Q: What does MEAM (force field) give for alpha-TiPt?
A: The volume of the conventional unit cell (4 atoms) is 63.22 Å³.

Q: What does r2SCAN meta-GGA give for La3Th4N7 [R3, No. 146]?
A: The volume of the conventional unit cell (hexagonal axes) is 746.3 Å³ and the number of formula units Z is 3.

Q: What does r2SCAN+rVV10 give for Rb5S2Cl [P212121, No. 19]?
A: The volume of the conventional unit cell (32 atoms) is 1111 Å³.

Task: estimate the r2SCAN+D3(BJ)-ATM result for D019 trititanium aluminide.
Answer: volume of the conventional unit cell (Z = 2) 130.7 Å³

Q: What does DFT (PBEsol) give for TiMo2Sb [P42/mmc, No. 131]?
A: The volume of the conventional unit cell (8 atoms) is 130.0 Å³.

Q: What does r2SCAN meta-GGA give for W7Cu [C2/m]?
A: The volume of the conventional unit cell (16 atoms) is 248.2 Å³ and the volume per atom is 15.51 Å³.

Q: What does r2SCAN meta-GGA give for BaAg2In2 [I4/mmm, No. 139]?
A: The volume of the conventional unit cell (Z = 2) is 273.3 Å³.

Task: estimate the MACE-MPA-0 (machine-learned potential) result for CaPtAs [P-6m2, No. 187].
Answer: volume of the conventional unit cell (Z = 3) 193.6 Å³

Q: What does DFT (PBE) give for Ca5Mn2Bi6 [Pbam, No. 55]?
A: The volume of the conventional unit cell is 818.2 Å³, the number of atoms in the cell is 26 and the volume per atom is 31.47 Å³.

Task: estimate the PET-MAD-S 1.6 (machine-learned potential) result for In2Ga2AlAs5 [R3m, No. 160].
Answer: volume of the conventional unit cell (hexagonal axes) 751.9 Å³ and number of formula units Z 3

Q: What does r2SCAN meta-GGA give for ZnSc5GaAl4O16 [P21/m, No. 11]?
A: The volume of the conventional unit cell is 571.9 Å³ and the number of atoms in the cell is 54.

Task: estimate the r2SCAN meta-GGA result for La5TaN6 [C2/m, No. 12].
Answer: volume of the conventional unit cell (24 atoms) 396.0 Å³ and volume per atom 16.50 Å³

Task: estimate the r2SCAN+rVV10 result for 1T-manganese dioxide [P-3m1, No. 164].
Answer: volume of the conventional unit cell 31.14 Å³ and number of atoms in the cell 3

Q: What does DFT (PBEsol) give for FePd [I41/amd]?
A: The volume of the conventional unit cell (8 atoms) is 106.0 Å³ and the volume per atom is 13.24 Å³.

Q: What does r2SCAN meta-GGA give for Pb2HgZn2Te5 [R3m]?
A: The volume of the conventional unit cell (hexagonal axes, 30 atoms) is 1092 Å³.

Task: estimate the BEEF-vdW result for Mg2In2O3Te2 [P-3m1, No. 164].
Answer: volume of the conventional unit cell (Z = 1) 175.9 Å³

Q: What does r2SCAN meta-GGA give for BaPt2Cu2Au [Cccm]?
A: The volume of the conventional unit cell (24 atoms) is 454.3 Å³.

Task: estimate the DFT (PBEsol) result for RuPd2NiGe2 [P-4m2].
Answer: volume of the conventional unit cell (Z = 1) 84.97 Å³

Task: estimate the r2SCAN+rVV10 result for Sr2Cu3O4Cl2 [I4/mmm, No. 139].
Answer: volume of the conventional unit cell 369.6 Å³, number of formula units Z 2 and volume per atom 16.80 Å³

Q: What does PET-MAD-S 1.6+D3(BJ) (machine-learned potential) give for In4PAs2Sb [Cm, No. 8]?
A: The volume of the conventional unit cell is 460.4 Å³, the number of formula units Z is 2 and the volume per atom is 28.78 Å³.

Q: What does r2SCAN+U give for FeF3 (iron(III) fluoride) [P6/mmm, No. 191]?
A: The volume of the conventional unit cell (Z = 3) is 186.6 Å³.

Task: estimate the PET-OMAD-S (machine-learned potential) result for La3In2 [Immm].
Answer: volume of the conventional unit cell (Z = 2) 301.9 Å³

Task: estimate the EAM (force field) result for Ta2W5 [R-3m, No. 166].
Answer: volume of the conventional unit cell (hexagonal axes, 21 atoms) 343.8 Å³

Q: What does r2SCAN meta-GGA give for Cu2ZrGa [P63/mmc, No. 194]?
A: The volume of the conventional unit cell (8 atoms) is 121.0 Å³.